Boltzmann equation in r2SCAN gives Al1 N2 Sc3 (No. 63) (temperature: 300) (remark: without scattering by electrons or spins; metallic, and in good metals electrons carry most of the heat; the lattice part leaves out scattering by electrons, so may be too high) a lattice thermal conductivity (κxx + κyy + κzz)/3 at 300 K in r2SCAN of 13.8 W m-1 K-1, a lowest directional κL at 300 K (r2SCAN, phonon BTE) of 7.91 W m-1 K-1 and a κL,max/κL,min at 300 K (r2SCAN, BTE) of 2.22.
Boltzmann equation in r2SCAN gives SmB3O6 (Pca21) (temperature: 300) a lattice thermal conductivity (κxx + κyy + κzz)/3 at 300 K in r2SCAN of 7.3 W m-1 K-1, a lowest directional κL at 300 K (r2SCAN, phonon BTE) of 5.61 W m-1 K-1, a κL,max/κL,min at 300 K (r2SCAN, BTE) of 1.69, an average frequency-normalised phonon linewidth at 300 K (Boltzmann transport, r2SCAN) of 0.87 % and a r2SCAN BTE coherent share of κ_lat at 300 K of 6.31 %.
Boltzmann equation in r2SCAN gives Hg2 O4 Pb1 (No. 55) (temperature: 300) (remark: without scattering by electrons) a lattice thermal conductivity (κxx + κyy + κzz)/3 at 300 K in r2SCAN of 1.96 W m-1 K-1, a lowest directional κL at 300 K (r2SCAN, phonon BTE) of 1.56 W m-1 K-1 and a κL,max/κL,min at 300 K (r2SCAN, BTE) of 1.75.
Measurements on SnO2 (P42/mnm) find a thermal conductivity of 0.29 W/(cm K). Boltzmann equation in r2SCAN predicts that rutile tin dioxide (temperature: 300) has a lattice thermal conductivity (κxx + κyy + κzz)/3 at 300 K in r2SCAN of 46.1 W m-1 K-1, a lowest directional κL at 300 K (r2SCAN, phonon BTE) of 39.25 W m-1 K-1, a κL,max/κL,min at 300 K (r2SCAN, BTE) of 1.53, an average frequency-normalised phonon linewidth at 300 K (Boltzmann transport, r2SCAN) of 0.70 % and a r2SCAN BTE coherent share of κ_lat at 300 K of 0.00 %.
Boltzmann equation in r2SCAN predicts that Nd3 O14 Pb1 Sn3 Ta1 (No. 152) (temperature: 300) has a lattice thermal conductivity (κxx + κyy + κzz)/3 at 300 K in r2SCAN of 1.5 W m-1 K-1, a lowest directional κL at 300 K (r2SCAN, phonon BTE) of 1.49 W m-1 K-1, a κL,max/κL,min at 300 K (r2SCAN, BTE) of 1.00 and an average frequency-normalised phonon broadening at 300 K at the r2SCAN level of 4.1 %.
Boltzmann equation in r2SCAN gives As1 Ca1 Sc1 Se1 (No. 160) (temperature: 300) a lattice thermal conductivity (κxx + κyy + κzz)/3 at 300 K in r2SCAN of 8.7 W m-1 K-1, a lowest directional κL at 300 K (r2SCAN, phonon BTE) of 7.86 W m-1 K-1, a κL,max/κL,min at 300 K (r2SCAN, BTE) of 1.16, an average frequency-normalised phonon linewidth at 300 K (Boltzmann transport, r2SCAN) of 0.91 % and a r2SCAN BTE coherent share of κ_lat at 300 K of 1.25 %.
Boltzmann equation in r2SCAN gives Be2 S3 Zn1 (No. 119) (temperature: 300) a lattice thermal conductivity (κxx + κyy + κzz)/3 at 300 K in r2SCAN of 29.2 W m-1 K-1, a lowest directional κL at 300 K (r2SCAN, phonon BTE) of 18.04 W m-1 K-1, a κL,max/κL,min at 300 K (r2SCAN, BTE) of 1.93, an average frequency-normalised phonon linewidth at 300 K (Boltzmann transport, r2SCAN) of 0.63 % and a r2SCAN BTE coherent share of κ_lat at 300 K of 0.48 %.